Computed values

Compound & Space group & Method & Remark & Result \\
\hline
β-RuP4 & P-1 & HSE06 + spin-orbit coupling & - & relaxation-time-normalized electrical conductivity of the undoped crystal at 900 K 8.3e-05 ×10¹⁸ per Ω m s \\
InAgP2Se6 & P-31c, No. 163 & HSE06 + spin-orbit coupling & - & undoped electrical conductivity over relaxation time along the a axis at 900 K 0.0017 ×10¹⁸ per Ω m s; relaxation-time-normalized electrical conductivity of the undoped crystal parallel to the c axis at 900 K 0.0011 ×10¹⁸ per Ω m s \\
PdFeHf2Sb2 & I-42d, No. 122 & r2SCAN + spin-orbit coupling & The undoped crystal's own electrons and holes change the coefficient by 10 μV/K or more up to 10¹⁹ per cm³ at 900 K, and the second set's often at heavier doping and lower temperature too. Those values hang on the gap, and on giving electrons and holes the same relaxation time. HSE06 gives these bands a gap of 1.20 eV & undoped electrical conductivity over relaxation time along the a axis at 600 K 0.0016 ×10¹⁸ per Ω m s; undoped electrical conductivity over relaxation time along the a axis at 900 K 0.066 ×10¹⁸ per Ω m s; relaxation-time-normalized electrical conductivity of the undoped crystal parallel to the c axis at 600 K 0.00069 ×10¹⁸ per Ω m s; relaxation-time-normalized electrical conductivity of the undoped crystal parallel to the c axis at 900 K 0.028 ×10¹⁸ per Ω m s \\
Hg2CdTe2S & Cmc21 & r2SCAN + spin-orbit coupling & The undoped crystal's own electrons and holes change the coefficient by 10 μV/K or more up to 10¹⁸ per cm³ at 300 K, up to 10¹⁹ at 600 K and up to 10²⁰ at 900 K, and the second set's often at heavier doping and lower temperature too. Those values, of which some even have their sign reversed, hang on the gap, and on giving electrons and holes the same relaxation time. r2SCAN usually makes a gap too narrow. HSE06 gives these bands a gap of 0.47 eV & relaxation-time-normalized electrical conductivity of the undoped crystal parallel to the c axis at 300 K 0.12 ×10¹⁸ per Ω m s; relaxation-time-normalized electrical conductivity of the undoped crystal parallel to the c axis at 600 K 0.67 ×10¹⁸ per Ω m s; relaxation-time-normalized electrical conductivity of the undoped crystal parallel to the c axis at 900 K 1.6 ×10¹⁸ per Ω m s \\
Na2ZnGe & Cmcm & r2SCAN + spin-orbit coupling & The undoped crystal's own electrons and holes change the coefficient by 10 μV/K or more up to 10²⁰ per cm³ at 300 K, up to 10²⁰ at 600 K and up to 10²⁰ at 900 K, and the second set's often at heavier doping and lower temperature too. Those values, of which some even have their sign reversed, hang on the overlap, and on giving electrons and holes the same relaxation time. r2SCAN can close a real gap. HSE06 gives these bands no gap & relaxation-time-normalized electrical conductivity of the undoped crystal at 300 K 11 ×10¹⁸ per Ω m s; relaxation-time-normalized electrical conductivity of the undoped crystal at 600 K 14 ×10¹⁸ per Ω m s; relaxation-time-normalized electrical conductivity of the undoped crystal at 900 K 18 ×10¹⁸ per Ω m s \\
HfRu2Si & Fm-3m, No. 225 & HSE06 + spin-orbit coupling & - & relaxation-time-normalized electrical conductivity of the undoped crystal at 600 K 0.0073 ×10¹⁸ per Ω m s; relaxation-time-normalized electrical conductivity of the undoped crystal at 900 K 0.17 ×10¹⁸ per Ω m s \\
CuK5Sb2 & R-3m, No. 166 & HSE06 + spin-orbit coupling & - & relaxation-time-normalized electrical conductivity of the undoped crystal at 900 K 0.0015 ×10¹⁸ per Ω m s \\
AlInSrTe4 & P4/nbm, No. 125 & HSE06 + spin-orbit coupling & - & relaxation-time-normalized electrical conductivity of the undoped crystal at 900 K 0.0030 ×10¹⁸ per Ω m s \\
ZrPdSr2O6 & P2_1/c, No. 14 & r2SCAN + spin-orbit coupling & The undoped crystal's own electrons and holes change the coefficient by 10 μV/K or more up to 10¹⁸ per cm³ at 900 K, and the second set's often at heavier doping and lower temperature too. Those values hang on the gap, and on giving electrons and holes the same relaxation time. r2SCAN usually makes a gap too narrow. HSE06 gives these bands a gap of 2.92 eV & relaxation-time-normalized electrical conductivity of the undoped crystal at 900 K 0.0022 ×10¹⁸ per Ω m s \\
Ca4PNSe & Cmcm, No. 63 & HSE06 + spin-orbit coupling & - & undoped electrical conductivity over relaxation time along the a axis at 900 K 0.00017 ×10¹⁸ per Ω m s; conductivity-to-relaxation-time ratio (undoped, b direction, 900 K) 6.3e-05 ×10¹⁸ per Ω m s; relaxation-time-normalized electrical conductivity of the undoped crystal parallel to the c axis at 900 K 0.00017 ×10¹⁸ per Ω m s \\
La4Se7S & P1, No. 1 & r2SCAN + spin-orbit coupling & The undoped crystal's own electrons and holes change the coefficient by 10 μV/K or more up to 10¹⁹ per cm³ at 600 K and up to 10¹⁹ at 900 K, and the second set's often at heavier doping and lower temperature too. Those values hang on the gap, and on giving electrons and holes the same relaxation time. r2SCAN usually makes a gap too narrow & relaxation-time-normalized electrical conductivity of the undoped crystal at 300 K 0.0034 ×10¹⁸ per Ω m s; relaxation-time-normalized electrical conductivity of the undoped crystal at 600 K 0.28 ×10¹⁸ per Ω m s; relaxation-time-normalized electrical conductivity of the undoped crystal at 900 K 1.5 ×10¹⁸ per Ω m s \\
BaSe3 & P-42_1m, No. 113 & r2SCAN + spin-orbit coupling & The undoped crystal's own electrons and holes change the coefficient by 10 μV/K or more up to 10¹⁸ per cm³ at 900 K, and the second set's often at heavier doping and lower temperature too. Those values hang on the gap, and on giving electrons and holes the same relaxation time. r2SCAN usually makes a gap too narrow. HSE06 gives these bands a gap of 1.85 eV & undoped electrical conductivity over relaxation time along the a axis at 900 K 0.0044 ×10¹⁸ per Ω m s; relaxation-time-normalized electrical conductivity of the undoped crystal parallel to the c axis at 900 K 0.0025 ×10¹⁸ per Ω m s \\
InSe & I4/mmm, No. 139 & r2SCAN + spin-orbit coupling & The undoped crystal's own electrons and holes change the coefficient by 10 μV/K or more up to 10²⁰ per cm³ at 300 K, up to 10²⁰ at 600 K and up to 10²⁰ at 900 K, and the second set's often at heavier doping and lower temperature too. Those values, of which some even have their sign reversed, hang on the overlap, and on giving electrons and holes the same relaxation time. r2SCAN can close a real gap. HSE06 gives these bands a gap of 0.13 eV & undoped electrical conductivity over relaxation time along the a axis at 300 K 6.5 ×10¹⁸ per Ω m s; undoped electrical conductivity over relaxation time along the a axis at 600 K 10 ×10¹⁸ per Ω m s; undoped electrical conductivity over relaxation time along the a axis at 900 K 16 ×10¹⁸ per Ω m s; relaxation-time-normalized electrical conductivity of the undoped crystal parallel to the c axis at 300 K 13 ×10¹⁸ per Ω m s; relaxation-time-normalized electrical conductivity of the undoped crystal parallel to the c axis at 600 K 22 ×10¹⁸ per Ω m s; relaxation-time-normalized electrical conductivity of the undoped crystal parallel to the c axis at 900 K 33 ×10¹⁸ per Ω m s \\
wurtzite BAs & P63mc & r2SCAN + spin-orbit coupling & - & relaxation-time-normalized electrical conductivity of the undoped crystal at 900 K 0.0041 ×10¹⁸ per Ω m s \\
Ti3Ni4Bi2Sb2 & I-42m & r2SCAN + spin-orbit coupling & The undoped crystal's own electrons and holes change the coefficient by 10 μV/K or more up to 10¹⁹ per cm³ at 600 K and up to 10²⁰ at 900 K, and the second set's often at heavier doping and lower temperature too. Those values, of which some even have their sign reversed, hang on the gap, and on giving electrons and holes the same relaxation time. HSE06 gives these bands a gap of 0.63 eV & relaxation-time-normalized electrical conductivity of the undoped crystal at 300 K 7.2e-05 ×10¹⁸ per Ω m s; relaxation-time-normalized electrical conductivity of the undoped crystal at 600 K 0.044 ×10¹⁸ per Ω m s; relaxation-time-normalized electrical conductivity of the undoped crystal at 900 K 0.47 ×10¹⁸ per Ω m s \\
AuCsSe3 & C2/c, No. 15 & r2SCAN + spin-orbit coupling & The undoped crystal's own electrons and holes change the coefficient by 10 μV/K or more up to 10¹⁸ per cm³ at 900 K, and the second set's often at heavier doping and lower temperature too. Those values hang on the gap, and on giving electrons and holes the same relaxation time. r2SCAN usually makes a gap too narrow. HSE06 gives these bands a gap of 1.71 eV & σ/τ (undoped, best-conducting axis, 600 K) 3.9e-05 ×10¹⁸ per Ω m s; σ/τ (undoped, best-conducting axis, 900 K) 0.0043 ×10¹⁸ per Ω m s; relaxation-time-normalized conductivity at 600 K (undoped, second-highest principal value) 2.8e-05 ×10¹⁸ per Ω m s; relaxation-time-normalized conductivity at 900 K (undoped, second-highest principal value) 0.0028 ×10¹⁸ per Ω m s; σ3/τ (undoped, 600 K) 1.7e-05 ×10¹⁸ per Ω m s; σ3/τ (undoped, 900 K) 0.0019 ×10¹⁸ per Ω m s \\